cubic AsB, gap: HSE06, wavelength: 589, thickness: 500 by an independent-particle absorption spectrum (r2SCAN, shifted to HSE06's gap) => theoretical absorption onset relative to the band gap 2.28 eV, n(589 nm) 3.06, 589 nm birefringence 0.000 [measured: refractive index = 3.04 (zincblende, at 908 nm)]
BaSrAu2Sb2 in P-6m2 by PBEsol => logarithmically averaged phonon energy ħω_log including SOC 8.4 meV, λ⟨ω²⟩ with SOC 17 meV²
α-quartz GeO2 in P3121 by DD-r2SCANH with spin-orbit coupling => energy by which the lowest direct gap exceeds the band gap with the DD-r2SCANH functional 0.05 eV
Heusler GaIr₂Mn by r2SCAN => net spin moment 0.00 μ_B/atom